Formula, Symmetry, System, Functional, Result
Ag2Ga2Te3S, C2, -, r²SCAN+rVV10, mean on site force constant (Ag) 51 N/m; mean on site force constant (Ga) 135 N/m; mean on site force constant (Te) 122 N/m; mean on site force constant (S) 132 N/m
HfZrO4, Pc, "complex formed by silicon incorporated on the hafnium sublattice and a vacant oxygen site, compositionally ordered alloy", r2SCAN, binding energy (positive if they attract) (Si_Hf(0) + v_O(+2) → Si_Hf–v_O(+2)) 1.41 eV; binding energy (positive if they attract) (Si_Hf(0) + v_O(0) → Si_Hf–v_O(0)) 0.68 eV; binding energy (positive if they attract) (Si_Hf(-1) + v_O(0) → Si_Hf–v_O(-1)) 0.83 eV